| Crystal | Space group | Theory | Conventional cell volume (hexagonal axes) [Å³] | Number of atoms in the cell |
|---|---|---|---|---|
| rhombohedral CsH3O4Ti | R-3m, No. 166 | HSEsol | 795.4 | 54 |